Task: estimate the r2SCAN result for Ba$_2$GeO$_2$Te$_2$ (space group P2$_1$/m) (remark: doubtful).
Answer: hole mass (harmonic mean over directions) 0.821 m_e

Q: What does optB88-vdW give for Lu$_2$MoWN$_6$ (space group R3) (remark: doubtful)?
A: The hole mass (harmonic mean over directions) is 0.882 m_e.

Task: estimate the PBEsol result for Hf2ZrTiO8 (space group P-42m) (+1% biaxial strain in the (001) plane, other dimensions held) (remark: doubtful).
Answer: hole mass (harmonic mean over directions) 2.355 m_e

Q: What does r2SCAN+D4 give for Zn$_3$InAlSe$_6$ (space group R3)?
A: The hole mass (harmonic mean over directions) is 0.518 m_e.

Task: estimate the r2SCAN result for KIF$_2$ (space group P6$_3$/mmc).
Answer: hole mass (harmonic mean over directions) 1.264 m_e

Q: What does r2SCAN give for Ba$_2$MnP$_2$O$_8$ (space group C2/m) (+1.6% biaxial (001) strain at constant perpendicular cell length) (remark: doubtful)?
A: The hole mass (harmonic mean over directions) is 1.949 m_e.

Q: What does TM give for Rb2LuGaBr5Cl (space group P1) (remark: doubtful)?
A: The hole mass (harmonic mean over directions) is 0.779 m_e.

Task: estimate the r2SCAN result for In$_4$GaScAs$_6$ (space group Pmm2).
Answer: hole mass (harmonic mean over directions) 0.257 m_e

Task: estimate the r2SCAN result for langasite-type La$_3$Ga$_5$SnO$_{14}$.
Answer: hole mass (harmonic mean over directions) 3.237 m_e

Task: estimate the AK13 result for alpha-gallium nitride.
Answer: hole mass (harmonic mean over directions) 0.514 m_e
When it is measured, the hole mass is 0.6 m_e (300 K).

Task: estimate the PBEsol+U result for cesium manganese bromide (space group P6$_3$/mmc) (under biaxial strain of -2% in the (0001) plane) (remark: not the ground state; doubtful).
Answer: hole mass (harmonic mean over directions) 0.853 m_e

Task: estimate the rMS-RPBEl result for RbAgSiBr$_6$ (space group P312) (remark: doubtful).
Answer: hole mass (harmonic mean over directions) 4.796 m_e

Task: estimate the mTASK result for CaBAsO$_5$ (space group P3$_1$21) (same cell size and shape as CaBPO$_5$) (remark: doubtful).
Answer: hole mass (harmonic mean over directions) 1.282 m_e

Q: What does r2SCAN give for Cd$_2$Mg$_2$STe$_2$Se (space group Amm2)?
A: The hole mass (harmonic mean over directions) is 0.376 m_e, the highest zone-centre vibration of the computed cell is 296.9 cm⁻¹ and the energy of mixing from Cd2Mg2SSe3 and Cd2Mg2STe3 in the Amm2 structure is 4.170 meV/atom.

Q: What does PBEsol give for In4SiO8 (space group C2/m) (at 8 GPa) (remark: doubtful)?
A: The hole mass (harmonic mean over directions) is 3.541 m_e.

Task: estimate the r2SCAN result for MgPb$_3$Sn$_2$Te$_6$ (space group P3m1).
Answer: hole mass (harmonic mean over directions) 0.111 m_e

Q: What does LDA give for Ga$_2$TeS (space group P$\bar{3}$m1)?
A: The hole mass (harmonic mean over directions) is 0.223 m_e.

Q: What does r2SCAN give for C$_{10}$H$_6$S$_2$ (space group P$\bar{1}$) (1.5 GPa) (remark: doubtful)?
A: The hole mass (harmonic mean over directions) is 2.822 m_e.

Q: What does MGGAC give for SrCaNCl (space group R3m) (remark: doubtful)?
A: The hole mass (harmonic mean over directions) is 2.986 m_e.

Task: estimate the PBEsol result for HgMg$_4$Se$_2$Te$_3$ (space group R3m) ([11$\bar{2}$0] axis strained by +1.6%, remaining dimensions unchanged).
Answer: hole mass (harmonic mean over directions) 0.228 m_e, energy relative to the unstrained cell 1.489 meV/atom and uniaxial stress, positive in tension 0.980 GPa

Task: estimate the PBEsol result for Li$_2$SnGeS$_4$ (space group Cm) (under biaxial strain of -1.5% in the (100) plane).
Answer: hole mass (harmonic mean over directions) 0.678 m_e, energy relative to the unstrained cell 2.694 meV/atom and mean in-plane stress, positive in tension -1.308 GPa

Q: What does optPBE-vdW give for Ba$_3$NAs (space group P6$_3$/mmc)?
A: The hole mass (harmonic mean over directions) is 0.267 m_e.

Task: estimate the r2SCAN result for indium arsenate (space group I4$_1$/amd).
Answer: hole mass (harmonic mean over directions) 3.169 m_e

Q: What does r2SCAN+D3(BJ)-ATM give for RbHTe (space group P2$_1$/m)?
A: The hole mass (harmonic mean over directions) is 0.779 m_e and the highest zone-centre vibration of the computed cell is 2066 cm⁻¹.

Task: estimate the PBEsol result for Ba$_3$SrIn$_2$Ga$_2$O$_{10}$ (space group P1) (remark: doubtful).
Answer: hole mass (harmonic mean over directions) 0.706 m_e

Task: estimate the LDA result for K2NiF4-type dicalcium silicate (8 GPa).
Answer: hole mass (harmonic mean over directions) 1.056 m_e